Calculated properties

Ag7ZnF12 (R-3, rhombohedral), (10-11) slab, outermost layer half a layer of Ag, subsurface F by DFT (r2SCAN) -> half the trace of the surface stress tensor (tensile positive) -0.1 N/m
ordered HgSe0.5S0.5 (I-42d, tetragonal), (001) slab, outermost layer half a layer of Hg, subsurface SeS by r2SCAN+rVV10 -> half the trace of the surface stress tensor (tensile positive) 0.3 N/m
ordered Mg0.25Zn0.75Te (I-42m, tetragonal), (102) slab, outermost layer MgZn3Te4, subsurface MgZn3Te4 by r2SCAN+rVV10 -> half the trace of the surface stress tensor (tensile positive) 0.3 N/m
LaPdIn5 (P4/mmm), (001) surface, ending in half a plane of Pd over 2 In by DFT (r2SCAN) -> half the trace of the surface stress tensor (tensile positive) 0.2 N/m
CdZn4S5 (P3m1), (11-20) surface, ending in CdZn4S5 over CdZn4S5 by DFT (r2SCAN) -> half the trace of the surface stress tensor (tensile positive) 0.3 N/m
AuCu3-type YSn3 (Pm-3m), (110) surface, ending in half a plane of Sn over YSn by DFT (r2SCAN) -> half the trace of the surface stress tensor (tensile positive) 1.3 N/m
Sm5Ir2 (C2/c), (100) surface, ending in Sm over Ir by DFT (r2SCAN) -> half the trace of the surface stress tensor (tensile positive) 0.7 N/m
LuNiO3 (P21/c), (111) surface, ending in 3 O over O by DFT (r2SCAN) -> half the trace of the surface stress tensor (tensile positive) 1.9 N/m
ordered ZnSe0.2S0.8 (I-4m2, tetragonal), (1110) slab, outermost layer Zn5SeS4, subsurface Zn5SeS4 by DFT (r2SCAN) -> half the trace of the surface stress tensor (tensile positive) 0.2 N/m
CaB4 (P4/mbm, tetragonal), (100) slab, outermost layer Ca, subsurface B by DFT (r2SCAN) -> half the trace of the surface stress tensor (tensile positive) -0.4 N/m
RbSb2 (C2/m, monoclinic), (001) slab, outermost layer Sb, subsurface Rb by r2SCAN+rVV10 -> half the trace of the surface stress tensor (tensile positive) 0.3 N/m
PdO2 (Pnnm, orthorhombic), (010) slab, outermost layer half a layer of O, subsurface Pd, 2 O and Pd by DFT (r2SCAN) -> half the trace of the surface stress tensor (tensile positive) 1.2 N/m